First-principles data

According to r²SCAN+rVV10, F-43m CdTe(110) on F-43m BeTe(110) has an ideal work of separation (W_sep) of 0.09 J/m², a d_min (film–substrate) of 2.59 Å and an interfacial dipole energy of -0.16 eV.